{"formula": "SrFeO3", "sg": "C2/m", "xc": "r²SCAN+U", "closest O–O contact distance [Å]": 1.48, "nearest-neighbour Fe–O distance [Å]": 1.84, "nearest-neighbour Sr–O distance [Å]": 2.46}